Computed values

crystal, symmetry, case, theory, remark, result
Sr1 Te2, I4/mcm, -, r²SCAN, "doubtful: differences from other cells or methods may come from unequal k-meshes, smearings or other settings", orientation-averaged linear thermal expansion coefficient αL(300 K) 17.06 ×10⁻⁶ K⁻¹; in-plane (⊥ c) coefficient of linear thermal expansion at room temperature 11.22 ×10⁻⁶ K⁻¹; linear thermal expansion coefficient parallel to the c axis at room temperature 28.73 ×10⁻⁶ K⁻¹; Grüneisen γ(300 K) 1.518
O1 Ti6, P-31m, "+3.6% strain along [0001], no Poisson relaxation", PET-OMat-S (machine-learned potential), -, strain energy 13.37 meV/atom; uniaxial tensile stress (negative in compression) 7.552 GPa
(001) C1 O2 Sc3 surface, Immm, -, r²SCAN, -, surface energy σ 1.7 J m-2
La2YSi2, P4/mbm, -, r²SCAN, -, free-carrier plasma frequency 1.96 eV; root mean square (RMS) electron velocity on the Fermi surface 2.55 ×10⁵ m/s; product of resistivity and mean free path 35.5 ×10⁻¹⁶ Ω m²; minimum plasma frequency 1.89 eV; maximum plasma frequency 2.00 eV; resistivity scaling figure of merit ρλ for the best axis 33.8 ×10⁻¹⁶ Ω m²
(001) lithium perrhenate surface, P-1, "top layer 3 O, then Li", r²SCAN, -, azimuthally averaged tensile surface stress 0.1 N/m
Ba2 In1 Te5 Y1, Cmc21, hole transport, HSE06 + SOC, -, maximum power factor per unit relaxation time (PF/τ) at room temperature 4.8 ×10¹⁰ W/(m K² s); maximum power factor per unit relaxation time (PF/τ) at 600 K 12 ×10¹⁰ W/(m K² s); maximum power factor per unit relaxation time (PF/τ) at 900 K 17 ×10¹⁰ W/(m K² s)
Bi1 Se4 Tl3, R-3m, -, r2SCAN+rVV10, -, wavelength of the dip in R(λ) 740 nm; dip reflectivity R_dip 38 %
Mg1 Pd1 Pt1 Ti1, F-43m, -, r²SCAN, -, "real relative permittivity (n² − k²) at 633 nm -1.9; optical dielectric constant (imaginary part, 633 nm) 13"
Nb4 Ni1 Pd1 S8, P-1, -, GGA-PBEsol, -, mean atomic volume 16 Å^3/atom
Cl2 I4 K2 Zr1, C2/m, -, r2SCAN+rVV10, -, main component Vzz of the EFG tensor at Cl 3.83 ×10²¹ V/m²; EFG asymmetry parameter η at the Cl site 0.01; Cl quadrupolar coupling constant CQ (absolute value) 7.57 MHz; highest NQR transition frequency for Cl 3.79 MHz
Sn0.09375Si0.90625/Ge0.25Si0.75 heterostructure on Si(001), -, -, HSE06 + SOC, -, conduction-band offset (Ge0.25Si0.75 minus Sn0.09375Si0.90625) 0.108 eV; theoretical bandgap of Sn0.09375Si0.90625 0.693 eV; theoretical bandgap of Ge0.25Si0.75 0.935 eV
O12 Rh2 Se4 Sr1, P2/m, -, r²SCAN, -, "rms displacement of Se along the a axis at 298 K 0.075 Å; square root of the b-axis mean-square displacement of Se at 298 K 0.081 Å; u_rms,∥c(Se, 298 K) 0.077 Å; rms displacement of O along the a axis at 298 K 0.100 Å; square root of the b-axis mean-square displacement of O at 298 K 0.104 Å; u_rms,∥c(O, 298 K) 0.104 Å"